formula  space group  theory  result
CaFe2F10  Pc  r2SCAN+U  unit cell volume (26 atoms) 374.9 Å³
NaCaP  F-43m  PET-OMAD-S (machine-learned potential)  unit cell volume (12 atoms) 302.9 Å³; volume per atom 25.24 Å³
MgAuF5  P-1  r²SCAN  unit cell volume 95.48 Å³; number of atoms in the cell 7
Ba3SrBi2O  Immm  r2SCAN+rVV10  unit cell volume 494.4 Å³; number of formula units Z 2
Cu3SnO5  P1  r2SCAN+rVV10  unit cell volume 769.0 Å³; number of formula units Z 8
NaAuSe  P4/nmm  PET-MAD-S 1.6+D3(BJ) (machine-learned potential)  unit cell volume 137.7 Å³; number of formula units Z 2
alpha-Fe6Ga5  -  r²SCAN  unit cell volume (Z = 4) 579.0 Å³
MoSeTe  P-3m1  LDA  unit cell volume 128.8 Å³; number of atoms in the cell 6